Rb2PdVS4 in Fddd by r2SCAN+rVV10 → g(E<sub>F</sub>) 0.40 per eV per atom
ScMnCu<sub>4</sub> in #216 by r2SCAN meta-GGA → g(E<sub>F</sub>) 0.57 per eV per atom